DFT results

When tetragonal AuCu2 [I4/mmm] is calculated with DFT (PBEsol), the cell volume V (6 atoms) is 79.64 Å³.
We ran SevenNet-l3i5 (machine-learned potential) on Mg2ZrO4 [Pbam] and found that its cell volume V is 166.4 Å³ and its number of atoms in the cell is 14.
When tetragonal N8Si5Ti [I-4] is calculated with DFT (PBE), the cell volume V is 287.6 Å³ and the number of formula units Z is 2.
We ran r2SCAN meta-GGA on hexagonal BeRe3Si2Ta3 [P-62m] and found that its cell volume V is 127.4 Å³, its number of atoms in the cell is 9 and its volume per atom is 14.16 Å³.
When tetragonal Ag4BiF10 [I4/m] is calculated with r2SCAN meta-GGA, the cell volume V is 414.6 Å³ and the number of atoms in the cell is 30.
We ran Stillinger-Weber (force field) on Hg2STe [P3m1] and found that its cell volume V is 116.1 Å³ and its number of formula units Z is 1.
We ran MACE-MPA-0 (machine-learned potential) on rhombohedral S3Se2Zn5 [R3m] and found that its cell volume V (hexagonal axes) is 648.1 Å³ and its number of formula units Z is 3.
We ran r²SCAN+D4 on 1T-silicon ditelluride and found that its cell volume V (Z = 1) is 84.30 Å³.